Computed values

Calculations on TaNb2Au2C2 [R-3m] with r²SCAN yield a volume of the conventional unit cell (hexagonal axes, Z = 3) of 302.4 Å³.
With GGA-PBE, we obtain for orthorhombic zirconium vanadium oxide Zr₁₁VO₂₄ [Pmm2, orthorhombic] a volume of the conventional unit cell (36 atoms) of 412.2 Å³.
Calculations on rhombohedral Cu₃SiSe₃ [R3̄, rhombohedral] with r2SCANh yield a volume of the conventional unit cell (hexagonal axes, Z = 6) of 883.3 Å³.
With GGA-PBEsol, we obtain for TaSbV2O10 [P4] a volume of the conventional unit cell of 177.5 Å³ and a number of formula units Z of 1.
With MS1, we obtain for hexagonal Ta-Ti compound Ta₄Ti₃ [P6/mmm, hexagonal] a volume of the conventional unit cell of 122.4 Å³ and a number of atoms in the cell of 7.
With WC, we obtain for tetragonal Ta-Nb-Ga compound TaNb₂Ga [P4/mmm, tetragonal] a volume of the conventional unit cell (Z = 1) of 67.58 Å³.
With PET-OMat-S (machine-learned potential), we obtain for tetragonal Re-Pt-Co compound Re₃Pt₁₂Co [P4/mmm, tetragonal] a volume of the conventional unit cell (16 atoms) of 244.1 Å³.
With GGA-PBEsol, we obtain for tetragonal Hf-Mn-Cu compound Hf₅Mn₄Cu [P4/mmm, tetragonal] a volume of the conventional unit cell of 154.2 Å³, a number of formula units Z of 1 and a volume per atom of 15.42 Å³.
With r2SCAN+SOC, we obtain for B1 lithium chloride a volume of the conventional unit cell of 133.2 Å³ and a number of atoms in the cell of 8.
With HSE, we obtain for orthorhombic Ta-Ru compound TaRu [Cmmm, orthorhombic] a volume of the conventional unit cell of 125.1 Å³ and a number of atoms in the cell of 8.
With r²SCAN, we obtain for Pt6AuIn [P4/mmm] a volume of the conventional unit cell of 127.8 Å³ and a number of formula units Z of 1.
With SevenNet-0 (machine-learned potential), we obtain for rhombohedral gadolinium rhodium hydride GdRhH₆ [R3̄m, rhombohedral] a volume of the conventional unit cell (hexagonal axes, Z = 3) of 215.8 Å³.
Calculations on WMo3SSe7 [P3m1] with rev-vdW-DF2 yield a volume of the conventional unit cell (12 atoms) of 242.1 Å³.
Calculations on TiW7 [P4/mmm] with PET-OMAD-S (machine-learned potential) yield a volume of the conventional unit cell of 125.0 Å³ and a number of formula units Z of 1.
Calculations on MgSiO2(CO3) [C2] with r2SCAN+rVV10 yield a volume of the conventional unit cell of 1742 Å³ and a number of atoms in the cell of 160.
Calculations on Tl4Ta2S11 [P-1] with HSE yield a volume of the conventional unit cell (34 atoms) of 956.4 Å³.
With PET-OMAD-S (machine-learned potential), we obtain for monoclinic Hf₂SnTe₃H₆ [Cm, monoclinic] a volume of the conventional unit cell (24 atoms) of 345.0 Å³.
Calculations on ZrO2 [P42/nmc] with r²SCAN yield a volume of the conventional unit cell (6 atoms) of 67.78 Å³.
Calculations on CdIn3 [P63/mmc] with PET-OMat-S (machine-learned potential) yield a volume of the conventional unit cell of 213.0 Å³ and a number of atoms in the cell of 8.
Calculations on BaCrSe2F [P21/m] with r²SCAN yield a volume of the conventional unit cell (10 atoms) of 230.4 Å³.
With HSE, we obtain for monoclinic B₂O₂NH [P2₁, monoclinic] a volume of the conventional unit cell (12 atoms) of 76.08 Å³.
With r²SCAN, we obtain for monoclinic P₄ON₆ [Pc, monoclinic] a volume of the conventional unit cell (66 atoms) of 852.7 Å³ and a volume per atom of 12.92 Å³.
With r2SCAN+rVV10, we obtain for Ti3Ir2NiZn3 [P-62m] a volume of the conventional unit cell (Z = 1) of 128.9 Å³.
With PET-OMAD-S (machine-learned potential), we obtain for orthorhombic Mg-Rh-Al compound MgRh₄Al₃ [Cmmm, orthorhombic] a volume of the conventional unit cell (Z = 2) of 214.5 Å³ and a volume per atom of 13.41 Å³.
Calculations on monoclinic Mo₄Se₂TeS₅ [Cm, monoclinic] with r2SCAN+rVV10 yield a volume of the conventional unit cell (24 atoms) of 492.8 Å³.
With PET-OMat-S (machine-learned potential), we obtain for rhombohedral silver manganese vanadium oxide Ag₂Mn₃VO₈ [R3̄m, rhombohedral] a volume of the conventional unit cell (hexagonal axes, Z = 3) of 513.1 Å³.
With r²SCAN, we obtain for tetragonal Mn-Co-Ga compound Mn₃Co₄Ga [I4/mmm, tetragonal] a volume of the conventional unit cell of 367.5 Å³ and a number of formula units Z of 4.
With r²SCAN, we obtain for SrLaCu4 [Pmmm] a volume of the conventional unit cell (Z = 1) of 127.8 Å³ and a volume per atom of 21.30 Å³.
With GGA-PBEsol, we obtain for rhombohedral titanium yttrium aluminum oxide TiYAl₂O₆ [R32, rhombohedral] a volume of the conventional unit cell (hexagonal axes, Z = 3) of 290.1 Å³.
Calculations on tetragonal Ti-Ta-Co compound Ti₂TaCo [P4/mmm, tetragonal] with r2SCAN+rVV10 yield a volume of the conventional unit cell (4 atoms) of 61.24 Å³.
With non-SCC DFTB (tight binding), we obtain for cubic carbon [Fd3̄m, cubic] a volume of the conventional unit cell (8 atoms) of 45.45 Å³ and a volume per atom of 5.681 Å³.
With PET-OMat-S (machine-learned potential), we obtain for CsK5P2 [P3m1] a volume of the conventional unit cell (8 atoms) of 306.0 Å³.